| Formula | Symmetry | Functional | ε_1 at 633 nm | Imaginary part of the dielectric function at 633 nm |
|---|---|---|---|---|
| La₃Cu₄Ag₂ | No. 12 | DFT (r2SCAN) | -11 | 7.1 |
| RuIr₂Zn | No. 123 | DFT (r2SCAN) | -11 | 28 |